We ran DFT-r2SCAN on monoclinic RhLaSi2 [P21/m] and found that its energy above the convex hull is 18 meV/atom, its cohesive energy per atom is 5.65 eV per atom, its DOS at E_F is 0.66 per eV per atom, its Sommerfeld constant without mass enhancement is 6.20 mJ/(mol K²) and its density is 6.46 g/cm³.
When cubic ordered Hf0.5Zr0.5Ni2 [F-43m] is calculated with PBEsol+DMFT, the Sommerfeld parameter γ is 6.813 mJ/(mol K²).